Calculations on CaMn8S16 (P-3m1, #164) with r2SCAN+rVV10 yield a total magnetic moment per formula unit of 26.0 μB.
With HSE06, we obtain for Ho2MgGeO6 (Pmc21, #26) (remark: 4f moments left out) a total magnetic moment per formula unit of 0.00 μB.
With PBEsol, we obtain for VNiSi (F-43m, #216) (remark: another spin order may be lower) a total magnetic moment per formula unit of 0.88 μB.
With r²SCAN, we obtain for wurtzite-derived orthorhombic ZnSnN2 (Pna21, #33) a total magnetic moment per formula unit of 0.00 μB.
With r²SCAN, we obtain for Ca2SnGeO6 (Fm-3m, #225) a total magnetic moment per formula unit of 0.00 μB.
With r2SCANh, we obtain for Fe7C3 (Pnma, #62) a total magnetic moment per formula unit of 16.95 μB.
Calculations on CrSbS3 (Pnma) with r²SCAN yield a total magnetic moment per formula unit of 3.0 μB.
Calculations on VMnGaC (P-3m1, #164) with HSE06 yield a total magnetic moment per formula unit of 2.55 μB.
Calculations on Ba2PdRhO6 (C2/m, #12) with r²SCAN yield a total magnetic moment per formula unit of 1.0 μB.
With PBEsol, we obtain for NaCa2Fe2N3 (Cc, #9) a total magnetic moment per formula unit of 0.00 μB.
With r²SCAN, we obtain for Rb2Cu2ThS4 (C2/m) a total magnetic moment per formula unit of 0.00 μB.
With r2SCAN+rVV10, we obtain for LiAu2I3 (C2221) a total magnetic moment per formula unit of 0.00 μB.
Calculations on In2TeS5 (P1, #1) with r2SCAN+rVV10 yield a total magnetic moment per formula unit of 0.00 μB.
With r²SCAN, we obtain for LaNi2Ga (Pmma, #51) a total magnetic moment per formula unit of 0.00 μB.
Calculations on Ti2NbMo2 (R-3m) with r²SCAN (remark: the magnetic order is undecided) yield a total magnetic moment per formula unit of 0.32 μB.
With r²SCAN, we obtain for Rb2Zr2Nb5O10 (I4/mmm, #139) a total magnetic moment per formula unit of 0.00 μB.
Calculations on FePtPdNi (I-4m2, #119) with LDA yield a total magnetic moment per formula unit of 4.24 μB.
Calculations on CaCr2P2 (I4/mmm, #139) with r²SCAN yield a total magnetic moment per formula unit of 0.00 μB.
With r²SCAN, we obtain for NbSn13 (Amm2, #38) a total magnetic moment per formula unit of 0.00 μB.
With r²SCAN, we obtain for RaNiO3 (P4mm, #99) a total magnetic moment per formula unit of 0.01 μB.
With r2SCAN+U, we obtain for HgZnNiF6 (P-31c, #163) a total magnetic moment per formula unit of 0.00 μB.
With PBEsol+SOC, we obtain for HoSb2O4I (P4/mmm, #123) (remark: another spin order may be lower) a total magnetic moment per formula unit of 3.88 μB.
With HSE06, we obtain for orthorhombic CaVO3 a total magnetic moment per formula unit of 1.0 μB.
Calculations on Hf2ZrCo9 (R-3m, #166) with r²SCAN yield a total magnetic moment per formula unit of 11.13 μB.